Simulation summary

Formula & Symmetry & Functional & Remark & Result \\
\hline
Pb2Fe & P42/mnm & r2SCAN meta-GGA & not the ground state & total spin moment per formula unit 2.61 μB \\
In3Tm10Sb3 & P-62m & r²SCAN+rVV10 & 4f moments left out; the magnetic order is undecided & total magnetic moment 0.91 μB per formula unit \\